DFT results

We ran DFT (PBEsol) on monoclinic Fe-Pt-Cu-Ni compound FePtCuNi₂ (Cm) (ordered, space group R3m, 40% unlike pairs) and found that its density of states within about 0.4 eV of the Fermi energy is 1.040 states/eV per atom, its spin polarization ratio near the Fermi energy is -36.83 %, its largest local spin magnetic moment μ_spin is 2.701 μB and its total energy with respect to the Pm configuration with 47% unlike-atom pairs is -25.84 meV/atom. We ran HISS on a Cr-for-Cu substitution (Cr_Cu) in L21 TiCu₂Al (substituted fraction x = 1/16) and found that its density of states within about 0.4 eV of the Fermi energy is 0.277 states/eV per atom. When rhombohedral yttrium gallium zinc nitride Y₃Ga₃Zn₂N₂ (R-3m) is calculated with DFT (PBEsol), the density of states within about 0.4 eV of the Fermi energy is 0.391 states/eV per atom. When a Hf-for-W substitution (Hf_W) (site 1 of 2) in hexagonal W-Ru-Ir compound W₂Ru₃Ir₃ (P-6m2) (substituted fraction x = 1/6) is calculated with HSE06 hybrid DFT, the density of states within about 0.4 eV of the Fermi energy is 0.396 states/eV per atom. When Ca substituting for La in La2Ir4CuP3 (P-4m2) (1 in 6) is calculated with r2SCAN-L, the density of states within about 0.4 eV of the Fermi energy is 0.375 states/eV per atom. When tetragonal Co-Ni-Ga compound CoNiGa₂ (P4/mmm) (ordered, space group P4/mmm, 11% unlike pairs) is calculated with MVS (remark: doubtful), the density of states within about 0.4 eV of the Fermi energy is 0.483 states/eV per atom, the spin polarization ratio near the Fermi energy is 5.79 % and the largest local spin magnetic moment μ_spin is 0.727 μB. When neutral Cu at an interstitial site (Cuᵢ) in monoclinic ordered In₀.₃₇₅Al₀.₆₂₅P₀.₇₅Sb₀.₂₅ (Cm) (48 atoms/cell) is calculated with r2SCAN meta-GGA (remark: doubtful: a label or description may not fit the structure that was computed), the density of states within about 0.4 eV of the Fermi energy is 0.064 states/eV per atom. When a neutral Zn vacancy (V_Zn) (site 2 of 4) in monoclinic Mg-Co-Zn compound MgCoZn₁₂ (C2/m) (28 atoms/cell) is calculated with HSE06 hybrid DFT, the density of states within about 0.4 eV of the Fermi energy is 0.246 states/eV per atom. We ran r2SCAN-L on a Bi-for-Zr substitution (Bi_Zr) in trigonal ordered Hf₀.₇₅Zr₀.₂₅S₁.₇₅Te₀.₂₅ (P3m1) (substituted fraction x = 1/4) and found that its density of states within about 0.4 eV of the Fermi energy is 0.134 states/eV per atom. When rhombohedral PdPt₂Te₃Se₃ (R3) is calculated with optB88-vdW, the density of states within about 0.4 eV of the Fermi energy is 0.395 states/eV per atom. We ran HISS on a Pd-for-Cu substitution (Pd_Cu) in orthorhombic SrCuO₂ (substituted fraction x = 1/8) and found that its density of states within about 0.4 eV of the Fermi energy is 0.128 states/eV per atom. When monoclinic Ag-Pd-Ni compound Ag₃PdNi (P2/m) is calculated with HSE06 hybrid DFT, the density of states within about 0.4 eV of the Fermi energy is 0.253 states/eV per atom and the largest local spin magnetic moment μ_spin is 1.037 μB. When a N-for-O substitution (N_O) (next to 2 V and 1 W) in tetragonal tungsten vanadium oxide WVO₄ (I4₁md) (12.5% N substitution) is calculated with HSE06 hybrid DFT, the density of states within about 0.4 eV of the Fermi energy is 0.221 states/eV per atom. When cubic sodium silver fluoride NaAgF₃ (Pm-3m) is calculated with DFT (PBEsol), the density of states within about 0.4 eV of the Fermi energy is 0.255 states/eV per atom, the Voigt–Reuss–Hill shear modulus is 12.72 GPa, the E_Hill is 35.97 GPa, the maximum zone-centre phonon frequency ω_max of the modelled cell is 488.3 1/cm, the isotropic Poisson ratio (VRH) is 0.414 and the longitudinal acoustic velocity (polycrystalline average) is 4.647 km s⁻¹. When monoclinic C₂H₃HgClN (P2₁/m) is calculated with r2SCAN+D3(BJ), the density of states within about 0.4 eV of the Fermi energy is 0.076 states/eV per atom. We ran DFT (PBEsol) on tetragonal Ru₃InSiGe (I4/mmm) and found that its density of states within about 0.4 eV of the Fermi energy is 0.493 states/eV per atom, its Voigt–Reuss–Hill shear modulus is 78.89 GPa, its E_Hill is 211.3 GPa, its elastic stiffness constant C11 is 336.5 GPa, its elastic stiffness constant C12 is 197.8 GPa and its elastic stiffness constant C13 is 150.2 GPa. When As substituting for Sn in NiAs-type PtSn (P63/mmc) (1 in 24) is calculated with vdW-DF2, the density of states within about 0.4 eV of the Fermi energy is 0.469 states/eV per atom. When a Sb-for-Si substitution (Sb_Si) in A15 Nb₃Si (substituted fraction x = 1/8) is calculated with r2SCAN meta-GGA, the density of states within about 0.4 eV of the Fermi energy is 0.991 states/eV per atom. We ran DFT (PBEsol) on orthorhombic Sr-Mg-In-Al compound SrMgInAl₂ (Imm2) and found that its density of states within about 0.4 eV of the Fermi energy is 0.286 states/eV per atom. We ran r2SCAN meta-GGA on a Hf-for-vanadium substitution (Hf_V) in tetragonal vanadium platinum silicide V₂PtSi₂ (P4/mbm) (substituted fraction x = 1/12) and found that its density of states within about 0.4 eV of the Fermi energy is 0.665 states/eV per atom. When monoclinic titanium indium nitride Ti₂In₂N (C2/m) is calculated with SOGGA11, the density of states within about 0.4 eV of the Fermi energy is 0.549 states/eV per atom. When tetragonal Mn-Ag-Al compound MnAg₅Al (P4/mmm) is calculated with LDA (VWN), the density of states within about 0.4 eV of the Fermi energy is 0.465 states/eV per atom and the largest local spin magnetic moment μ_spin is 4.101 μB. We ran SCAN on YGa3 (I4/mmm) and found that its density of states within about 0.4 eV of the Fermi energy is 0.474 states/eV per atom. When BaMgAl (P4/nmm) is calculated with r2SCAN meta-GGA, the density of states within about 0.4 eV of the Fermi energy is 0.710 states/eV per atom.